r2SCAN meta-GGA predicts that SnTiFe2H2 (Amm2) (remark: doubtful; another spin order may be lower) has a magnetic moment of 2.77 μB/formula unit.

r2SCAN meta-GGA predicts that Tc4NbSi3 (I4/mcm, tetragonal) has a magnetic moment per formula unit of 0.00 μB.

r2SCAN meta-GGA predicts that Zn2GdSiGe (I4mm, tetragonal) (remark: another spin order may be lower) has a net magnetic moment of 7.12 μB per formula unit.

r2SCAN meta-GGA predicts that Sb2O2S (I4/mmm, tetragonal) has a net moment of 0.00 μB/formula unit.

HSEsol gives NaAuBe2As2 (P-3m1) a magnetic moment of 0.00 μB per formula unit.

optB86b-vdW gives BeNF7 (R3m, rhombohedral) a net moment per formula unit of 0.00 μB.

r²SCAN+rVV10 gives AuSb2F12 (P-1, triclinic) a total spin moment per formula unit of 0.00 μB.

r2SCAN meta-GGA gives Ca3Si2Se6 (C2/m) a magnetic moment of 0.00 μB per formula unit.

TPSS gives SnIrMn2Sc3Ge2 (Amm2, orthorhombic) (remark: another spin order may be lower) a magnetic moment per formula unit of 6.73 μB.

GGA-PBE predicts that MgCsP (P4/nmm, tetragonal) has a total magnetic moment of 0.00 μB per formula unit.

r2SCAN meta-GGA predicts that RuK3O4 (I-42m, tetragonal) has a net moment per formula unit of 0.00 μB.

r²SCAN+rVV10 gives Nb3BiTe3 (P63/m, hexagonal) a magnetic moment of 0.00 μB/formula unit.

r²SCAN+rVV10 gives Na2Ti2Sb2O (I4/mmm) (remark: in its own antiferromagnetic order) a total spin moment of 0.00 μB/formula unit.

DFT-LDA predicts that TlFeO3 (R-3, rhombohedral) (remark: not the ground state) has a total magnetic moment of 2.42 μB per formula unit.

r²SCAN+U predicts that Ni2LiO2F (P4/nmm, tetragonal) has a total magnetic moment per formula unit of 0.00 μB.

PBE+U gives V5TiBa6O18 (P1, triclinic) (remark: another spin order may be lower) a net moment of 5.01 μB/formula unit.

r2SCAN meta-GGA gives Co3FeB2 (Fmm2, orthorhombic) a magnetic moment per formula unit of 6.58 μB.

r²SCAN+U gives V2BiNaO6 (I4mm, tetragonal) a net moment of 0.00 μB/formula unit.

r2SCAN meta-GGA gives Sc5Y2Cl10 (Cm, monoclinic) a total magnetic moment of 0.36 μB/formula unit.

r2SCAN meta-GGA predicts that Ni5Co5TiZr4Sc5As10 (R3m, rhombohedral) has a net moment of 0.00 μB/formula unit.

LDA+SOC gives Al2InMn (I4/mmm, tetragonal) (remark: other calculations of this phase find no net moment) a net moment per formula unit of 2.05 μB.

r2SCAN meta-GGA gives VCoSr3O6 (R-3c, rhombohedral) (remark: another spin order may be lower) a magnetic moment of 3.07 μB/formula unit.

BLYP predicts that rutile MnF2 (P42/mnm, tetragonal) (remark: in its own antiferromagnetic order) has a total spin moment per formula unit of 0.00 μB.

r2SCAN meta-GGA gives Zn4RbAs3 (P4/mmm, tetragonal) a magnetic moment per formula unit of 0.00 μB.